Calculated properties

When orthorhombic HfCaO₃ is calculated with HSE06, the volume of the unit cell is 254.4 Å³ and the number of formula units Z is 4. We ran MACE-MPA-0 (machine-learned potential) on MoTa₂SiC₄ in #156 and found that its volume of the unit cell is 102.4 Å³, its number of atoms in the cell is 8 and its volume per atom is 12.80 Å³. When Al₂In₄PAs₅ in #156 is calculated with PET-OMAD-S (machine-learned potential), the volume of the unit cell is 310.9 Å³ and the number of formula units Z is 1. We ran MEAM (force field) on NiCo in #74 and found that its volume of the unit cell (16 atoms) is 176.2 Å³. We ran r²SCAN+rVV10 on Ag4CuCl7 in Cm and found that its volume of the unit cell (Z = 2) is 494.9 Å³ and its volume per atom is 20.62 Å³. We ran rev-vdW-DF2 on Y₂La₃Mg in #123 and found that its volume of the unit cell is 203.1 Å³ and its number of formula units Z is 1. When In₃CuNd in #107 is calculated with PET-OMat-S (machine-learned potential), the volume of the unit cell (Z = 2) is 238.9 Å³. When PtBaGe₃ in #107 is calculated with PBE, the volume of the unit cell (Z = 2) is 221.5 Å³. We ran rev-vdW-DF2 on chlorargyrite (AgCl) and found that its volume of the unit cell is 169.4 Å³ and its number of formula units Z is 4. We ran HSE06 on LiUO3 in R-3c and found that its volume of the unit cell (hexagonal axes) is 381.6 Å³ and its number of atoms in the cell is 30. When CdP4 in P21/c is calculated with r²SCAN+rVV10, the volume of the unit cell (Z = 2) is 204.0 Å³. When IrZrYO₆ in #14 is calculated with r2SCAN, the volume of the unit cell (Z = 4) is 428.0 Å³. When AuNbI6 in C2/m is calculated with r²SCAN+rVV10, the volume of the unit cell (Z = 2) is 605.0 Å³. When Pd₃Ir in #187 is calculated with LDA, the volume of the unit cell is 112.4 Å³, the number of formula units Z is 2 and the volume per atom is 14.05 Å³. When PtMg₃Y₃Ge₂ in #189 is calculated with r2SCAN, the volume of the unit cell (Z = 1) is 194.7 Å³. We ran LDA on GeS₂ in #58 and found that its volume of the unit cell is 119.2 Å³ and its number of atoms in the cell is 6. When Sr3CaS4 in Pm-3m is calculated with r²SCAN+D4+SOC, the volume of the unit cell is 210.5 Å³ and the number of formula units Z is 1. We ran PBE+D3(BJ) on WO2 in P63/mmc and found that its volume of the unit cell (6 atoms) is 69.64 Å³. When Zn₃Hg₂Se₄Te in #160 is calculated with HSE06, the volume of the unit cell (hexagonal axes) is 804.3 Å³, the number of formula units Z is 3 and the volume per atom is 26.81 Å³. We ran r2SCAN on YCa₂C₆ in #12 and found that its volume of the unit cell is 539.3 Å³ and its number of formula units Z is 4. We ran PBE on NbTiBa₂O₆ in #123 and found that its volume of the unit cell (10 atoms) is 136.3 Å³. We ran r2SCAN on B₄AsP₃ in #215 and found that its volume of the unit cell is 97.00 Å³, its number of atoms in the cell is 8 and its volume per atom is 12.12 Å³. We ran r2SCAN on Ga₈CoLu₂ in #123 and found that its volume of the unit cell is 186.3 Å³ and its number of formula units Z is 1. We ran r²SCAN+D4 on CdC₂Br₂ in #164 and found that its volume of the unit cell (15 atoms) is 335.7 Å³. When BaGeAs in #187 is calculated with PBEsol+D3(BJ), the volume of the unit cell is 80.04 Å³ and the number of formula units Z is 1. When alpha-ZrNCl in #59 is calculated with PBE+D3(BJ), the volume of the unit cell is 117.3 Å³ and the number of formula units Z is 2. When V₂LuLaO₈ in #119 is calculated with HISS, the volume of the unit cell is 331.8 Å³ and the number of atoms in the cell is 24. When MoB₂O₆ in #5 is calculated with HSE06, the volume of the unit cell (Z = 16) is 2206 Å³. When Li₂SO₄·H₂O in #4 is calculated with r2SCAN, the volume of the unit cell (20 atoms) is 204.8 Å³ and the volume per atom is 10.24 Å³. We ran r²SCAN+rVV10 on Cs₃As₆P in #76 and found that its volume of the unit cell (40 atoms) is 1478 Å³ and its volume per atom is 36.95 Å³. We ran r2SCAN on Ni₅B₃ in #15 and found that its volume of the unit cell (64 atoms) is 541.4 Å³. We ran PBEsol on Hg₄SSe₂Te in #8 and found that its volume of the unit cell (16 atoms) is 469.7 Å³ and its volume per atom is 29.35 Å³.